DFT results

When orthorhombic AlBaH5 [No. 33] is calculated with r²SCAN, the total spin moment is 0.00 μB per formula unit.
We ran r²SCAN on cubic CoGeP [No. 216] and found that its total spin moment is 0.00 μB per formula unit.
We ran r2SCAN+U on hexagonal Ni3CuCsO8 [No. 194] and found that its total spin moment is 0.00 μB per formula unit.
When tetragonal AgDySe2 [No. 109] is calculated with HSE06 (remark: 4f moments left out), the total spin moment is 0.00 μB per formula unit.
When LiAsP2S6 [R3] is calculated with r²SCAN, the total spin moment is 0.00 μB per formula unit.
We ran GGA-PBEsol on monoclinic VCsS2O8 [No. 12] (remark: another spin order may be lower) and found that its total spin moment is 2.00 μB per formula unit.
We ran LDA on cubic Ba4As3 [No. 220] and found that its total spin moment is 0.00 μB per formula unit.
We ran r²SCAN on tetragonal BeMg2N2 [No. 139] and found that its total spin moment is 0.00 μB per formula unit.
We ran r²SCAN on tetragonal SnCo2Mn4Si [No. 115] (remark: another spin order may be lower) and found that its total spin moment is 15.01 μB per formula unit.
We ran r2SCAN+rVV10 on orthorhombic CrCsBr2Cl [No. 20] and found that its total spin moment is 0.00 μB per formula unit.
We ran r2SCAN+rVV10 on tetragonal AuTlS2 [No. 100] and found that its total spin moment is 0.00 μB per formula unit.
When rhombohedral SrBa2K6Te6 [No. 148] is calculated with r2SCAN+rVV10, the total spin moment is 0.00 μB per formula unit.
When tetragonal FeTe [P4/nmm] is calculated with PBE0 (remark: in its own antiferromagnetic order), the total spin moment is 0.00 μB per formula unit.
We ran SCAN+rVV10 on Ni8Zn [I4/mmm] and found that its total spin moment is 4.73 μB per formula unit.
We ran r²SCAN on orthorhombic Ti2YLiO6 [No. 26] and found that its total spin moment is 0.00 μB per formula unit.
When monoclinic CuTe2Br [No. 14] is calculated with r2SCAN+rVV10, the total spin moment is 0.00 μB per formula unit.
We ran GGA-PBEsol on orthorhombic ZnPtGe [No. 62] and found that its total spin moment is 0.00 μB per formula unit.
When triclinic MoGa24B7N32 [No. 1] is calculated with r²SCAN (remark: the magnetic order is undecided), the total spin moment is 3.00 μB per formula unit.